* Mg2SiO4 (Cmc21): MS0 theoretical E_gap 5.66 eV; vs experiment: Mg2SiO4 (forsterite, Pnma): band gap = 8.7 eV (300 K, normal-incidence specular reflectance)
* Ag3LuBr6 (R3): SevenNet-l3i5 (machine-learned potential) (remark: without LO-TO splitting) ω_max(Γ) 166 cm⁻¹
* Y6CrSi2S14 (P1): DFT (r2SCAN) shear modulus 34.3 GPa, E-modulus 88.7 GPa, negative ratio of transverse to axial strain 0.29, ρ 3.80 g/cm^3, B 70.9 GPa, Ranganathan–Ostoja-Starzewski anisotropy index 0.77
* alpha-quartz-type BeF2, holes: r²SCAN+SOC (remark: The holes are so heavy that they may hop rather than move in bands, which the calculation assumes) maximum power factor divided by relaxation time at 300 K 15 ×10¹⁰ W/(m K² s), maximum power factor divided by relaxation time at 600 K 15 ×10¹⁰ W/(m K² s), maximum power factor divided by relaxation time at 900 K 15 ×10¹⁰ W/(m K² s)